Calculated properties

Compound & Space group & Case & observed & Theory & Remark & Enthalpy of formation [eV/atom] \\
\hline
orthorhombic Pd$_4$Sn$_4$Y$_3$ & Immm, No. 71 & - & - & DFT-r2SCAN & - & -0.87 \\
orthorhombic CuGaGeP$_3$ & P222$_1$, No. 17 & nonmagnetic calculation & - & r2SCAN+rVV10 & - & -0.21 \\
orthorhombic Al$_{12}$CoFe & Amm2, No. 38 & - & - & DFT-r2SCAN & - & -0.15 \\
InGaNAs & Pmn21 & - & - & r2SCAN+SOC & - & -0.23 \\
orthorhombic F$_{18}$Ge$_2$SnSr$_3$ & Immm, No. 71 & - & - & DFT-r2SCAN & - & -3.31 \\
tetragonal CrN$_4$NbV$_2$ & I$\bar{4}$m2, No. 119 & - & - & DFT-PBEsol & doubtful & -1.02 \\
verneite (Al$_2$Ca$_3$F$_{14}$Na$_2$) & - & - & - & DFT-r2SCAN & - & -3.89 \\
tetragonal ordered TaW$_{0.5}$Mo$_{0.5}$ & P4/mmm, No. 123 & - & - & PET-MAD-S 1.6 (machine-learned potential) & - & -0.14 \\
Y2Ag3 & I4/mmm & - & - & rev-vdW-DF2 & - & -0.34 \\
orthorhombic PtSnZr$_2$ & Amm2, No. 38 & 1/1 superlattice & - & DFT-r2SCAN & doubtful: it includes the strain energy of another functional's geometry & -0.77 \\
C16H28AgN2O2 & C2/c & - & - & HSE06+D3(BJ) & doubtful: it includes the strain energy of another functional's geometry & -0.15 \\
orthorhombic BFe$_2$Ni & Pnma, No. 62 & - & - & DFT-r2SCAN & - & -0.15 \\
trigonal AgAl$_5$CuPt & P3m1, No. 156 & - & - & OFR2 & - & -0.31 \\
cubic Ag$_7$Nb & Fm$\bar{3}$m, No. 225 & - & - & DFT-r2SCAN & - & 0.35 \\
Na2CoO2 & R-3m & - & - & DFT-PBEsol & - & -0.89 \\
rhombohedral BiGaIn$_4$N$_4$ & R3m, No. 160 & - & - & SevenNet-0 (machine-learned potential) & - & 0.09 \\
tetragonal CdRh$_2$Th & P4/mmm, No. 123 & - & - & DFT-r2SCAN & - & -0.71 \\
Ti2VAlC2 & P3m1 & - & - & DFT (LDA) & doubtful: it includes the strain energy of another functional's geometry & -0.79 \\
tetragonal Al$_2$SrTe$_4$ & I422, No. 97 & - & - & r2SCAN+rVV10 & - & -0.99 \\
monoclinic HfN$_4$TaZr$_2$ & P2/m, No. 10 & - & - & DFT-PBEsol & - & -1.72 \\
trigonal Ni$_3$O$_8$Pt & P$\bar{3}$m1, No. 164 & - & - & RPA@r2SCAN & - & -0.64 \\
Zr3Co2PdAl3 & P-62m & - & - & DFT-r2SCAN & - & -0.62 \\
GaAlBSb3 & Cm & P1 order with 57% unlike pairs & - & DFT-HSE06 & - & 0.06 \\
orthorhombic Al$_5$MoTi$_2$ & Pmmm, No. 47 & - & - & PET-OMAD-S (machine-learned potential) & - & -0.36 \\
rhombohedral Br$_6$CaLi$_2$Mg & R3, No. 146 & - & - & PET-MAD-S 1.6+D3(BJ) (machine-learned potential) & - & -2.07 \\
Gd2WO6 & C2/c & - & formation enthalpy -2824 kJ/mol & DFT-r2SCAN & - & -3.25 \\
Cs2YbCdBi2 & P-4m2 & - & - & r2SCAN+rVV10 & - & -0.70 \\
monoclinic C$_3$W$_2$Y$_4$Zn$_3$ & C2/c, No. 15 & - & - & DFT-r2SCAN & - & -0.38 \\
monoclinic MoNO$_7$Se & P2$_1$/c, No. 14 & - & - & r2SCAN+rVV10 & - & -1.11 \\
orthorhombic Ru$_2$YZn$_3$ & Cmmm, No. 65 & - & - & r2SCAN+rVV10 & - & -0.24 \\
monoclinic C$_{13}$H$_{10}$BrN$_3$ & P2$_1$, No. 4 & - & - & r2SCAN+rVV10 & - & 0.04 \\
tetragonal Fe$_4$Hf$_3$Ta & P4/mmm, No. 123 & - & - & DFT-PBEsol & - & -0.33 \\